formula  symmetry  method  electronic density of states at the Fermi level N(E_F) [per eV per atom]
calcium cobalt arsenide (CaCo₄As₁₂)  Im3̄, no. 204  r²SCAN  0.34
Ca-Pd-In-Ga compound Ca₂Pd₃InGa₄  P4̄m2, no. 115  r²SCAN  0.46
K₃Po₂  C2/c, no. 15  r2SCAN+rVV10  0.098
Zr2CBi  R-3m  r²SCAN  0.49
Ba-Sr-Al-Sn compound BaSr₄Al₅Sn  P6̄m2, no. 187  r²SCAN  0.38
Dy-Be compound DyBe₁₃  Fm3̄c, no. 226  r²SCAN  0.17
strontium magnesium silicide (Sr₂Mg₃Si₄)  C2/m, no. 12  r²SCAN  0.28
Y4ZnSe2  C2/m  r2SCAN+rVV10  0.60
La-Fe-Ru compound La₂FeRu₃  R3̄m, no. 166  r²SCAN  0.93
TmRh2Si2  I4/mmm  r²SCAN  0.42
yttrium zirconium silicide (YZrSi₂)  Pmc2₁, no. 26  r²SCAN  0.41
Ca3Pd2Ge3  Cmcm  r²SCAN  0.59